Simulation summary

Compound & Symmetry & Method & Result & expt. \\
\hline
hexagonal V$_4$ZnC$_2$Sb & P$\bar{6}$m2 & SevenNet-0 (machine-learned potential) & elastic constant C44 47.75 GPa; Poisson's ratio (Hill average) 0.351; longitudinal speed of sound in a polycrystal 5.360 km/s; transverse speed of sound in a polycrystal 2.570 km/s; elastic Debye temperature 368.9 K & - \\
hexagonal CaCdPH & P6$_3$mc & SevenNet-0 (machine-learned potential) & elastic constant C44 23.55 GPa; Poisson's ratio (Hill average) 0.302; longitudinal speed of sound in a polycrystal 4.537 km/s; transverse speed of sound in a polycrystal 2.416 km/s; elastic Debye temperature 300.8 K & - \\
Ga2SbBi & P-4m2 & DFT (PBEsol) & elastic constant C44 30.90 GPa; Poisson's ratio (Hill average) 0.275; longitudinal speed of sound in a polycrystal 3.494 km/s; transverse speed of sound in a polycrystal 1.946 km/s; elastic Debye temperature 207.4 K & - \\
AlGaSSe2 & R3m & PET-OMat-S+D3(BJ) (machine-learned potential) & elastic constant C44 11.36 GPa; Poisson's ratio (Hill average) 0.261 & - \\
tetragonal PtPd$_3$Au$_2$ & P4/mmm & MACE-MPA-0 (machine-learned potential) & elastic constant C44 68.84 GPa; Poisson's ratio (Hill average) 0.368; longitudinal speed of sound in a polycrystal 3.767 km/s; transverse speed of sound in a polycrystal 1.722 km/s; elastic Debye temperature 227.9 K & - \\
Nb4VRu & P4/mmm & SevenNet-0 (machine-learned potential) & elastic constant C44 14.88 GPa; Poisson's ratio (Hill average) 0.450; longitudinal speed of sound in a polycrystal 5.020 km/s; transverse speed of sound in a polycrystal 1.518 km/s; elastic Debye temperature 200.7 K & - \\
tetragonal Mg$_2$GeSiN$_4$ & I$\bar{4}$ & PET-OMat-S (machine-learned potential) & elastic constant C44 143.6 GPa; highest zone-centre vibration of the computed cell 788.3 cm⁻¹; Poisson's ratio (Hill average) 0.262; longitudinal speed of sound in a polycrystal 8.546 km/s; transverse speed of sound in a polycrystal 4.855 km/s; elastic Debye temperature 713.4 K & - \\
hexagonal ordered Mg$_{0.5}$Zn$_{0.5}$Se & P$\bar{6}$m2 & PBEsol+D3(BJ) & elastic constant C44 24.64 GPa; Poisson's ratio (Hill average) 0.378; longitudinal speed of sound in a polycrystal 4.274 km/s; transverse speed of sound in a polycrystal 1.892 km/s; elastic Debye temperature 225.7 K & - \\
rhombohedral Mg$_2$Hg$_5$Se$_2$Te$_5$ & R3m & PET-OMat-S (machine-learned potential) & elastic constant C44 12.69 GPa; Poisson's ratio (Hill average) 0.321; longitudinal speed of sound in a polycrystal 2.899 km/s; transverse speed of sound in a polycrystal 1.490 km/s; elastic Debye temperature 153.1 K & - \\
hexagonal diamond (C) & - & CHGNet 0.3.0 (machine-learned potential) & elastic constant C44 160.8 GPa; Poisson's ratio (Hill average) 0.253; Vickers hardness (empirical estimate) 30.64 GPa; longitudinal speed of sound in a polycrystal 13.27 km/s; transverse speed of sound in a polycrystal 7.633 km/s; elastic Debye temperature 1411 K & C (cubic, Fd-3m): longitudinal speed of sound = 18.2 km/s; C (diamond, Fd-3m): Poisson's ratio = 0.07 (indenter), microindentation hardness = 8000 kgf/mm² (50 g load), transverse speed of sound = 12.3 km/s (derived from measured elastic constants), Debye temperature = 1860 K \\
trigonal Pb$_3$H$_4$Br$_2$ & P$\bar{3}$m1 & DFT (PBEsol) & elastic constant C44 3.53 GPa & - \\
tetragonal Pt$_8$Cu & I4/mmm & PET-OMat-S (machine-learned potential) & elastic constant C44 78.93 GPa; Poisson's ratio (Hill average) 0.385; longitudinal speed of sound in a polycrystal 3.934 km/s; transverse speed of sound in a polycrystal 1.702 km/s; elastic Debye temperature 230.9 K & - \\
tetragonal RbKCdO$_2$ & I4mm & MACE-MPA-0 (machine-learned potential) & elastic constant C44 7.52 GPa; Poisson's ratio (Hill average) 0.305; longitudinal speed of sound in a polycrystal 3.257 km/s; transverse speed of sound in a polycrystal 1.725 km/s; elastic Debye temperature 197.5 K & - \\
tetragonal CrCo$_4$Al$_3$ & P4/mmm & MACE-MPA-0 (machine-learned potential) & elastic constant C44 138.2 GPa; Poisson's ratio (Hill average) 0.279; longitudinal speed of sound in a polycrystal 6.761 km/s; transverse speed of sound in a polycrystal 3.740 km/s; elastic Debye temperature 548.6 K & - \\
tetragonal CaSeO$_4$ & I4$_1$/a & DFT (r2SCAN) & elastic constant C44 43.22 GPa; highest zone-centre vibration of the computed cell 862.0 cm⁻¹; Poisson's ratio (Hill average) 0.285; longitudinal speed of sound in a polycrystal 6.043 km/s; transverse speed of sound in a polycrystal 3.312 km/s; elastic Debye temperature 474.3 K & - \\
CaAgIn5 & P4/mmm & PET-OMat-S (machine-learned potential) & elastic constant C44 15.76 GPa; Poisson's ratio (Hill average) 0.322; longitudinal speed of sound in a polycrystal 2.951 km/s; transverse speed of sound in a polycrystal 1.512 km/s; elastic Debye temperature 169.9 K & - \\